First-principles data

rhombohedral RbCrH2O [R-3m]
functional: r2SCAN meta-GGA
unit cell volume (hexagonal axes): 597.1 Å³
number of formula units Z: 9

SrGeN2 [I-42d]
functional: mBEEF
unit cell volume (16 atoms): 230.6 Å³

orthorhombic Sc2CoNiZn2 [Pmma]
functional: r2SCAN meta-GGA
unit cell volume (Z = 2): 177.0 Å³

orthorhombic MnCoZn2 [Immm]
functional: r2SCAN meta-GGA
unit cell volume: 102.6 Å³
number of formula units Z: 2

body-centered cubic Li
functional: PBE+D3
unit cell volume (2 atoms): 36.66 Å³

tetragonal Lu2RuAgC [P4/mmm]
functional: LAK
unit cell volume (5 atoms): 93.25 Å³

tetragonal KAu2As [P4/nmm]
functional: r2SCAN meta-GGA
unit cell volume: 211.1 Å³
number of formula units Z: 2

hexagonal SrHgSn [P63/mmc]
functional: r2SCAN+rVV10
unit cell volume (6 atoms): 179.9 Å³
volume per atom: 29.98 Å³